First-principles data

Q: What does optB88-vdW give for ordered W<sub>0.5</sub>Mo<sub>0.5</sub>Te<sub>2</sub> (Pmma)?
A: The unit cell volume is 329.3 Å³ and the number of atoms in the cell is 12.

Task: estimate the DFT (r2SCAN) result for Cd8Al (I4/mmm).
Answer: cell volume 382.1 Å³ and number of formula units Z 2

Q: What does SevenNet-l3i5 (machine-learned potential) give for LaZrPt2Ge2 (P-3m1)?
A: The cell volume V (Z = 1) is 122.5 Å³ and the volume per atom is 20.42 Å³.

Task: estimate the r2SCANh result for AuNa<sub>2</sub>Sb (Cmcm).
Answer: unit-cell volume 410.7 Å³, number of formula units Z 4 and volume per atom 25.67 Å³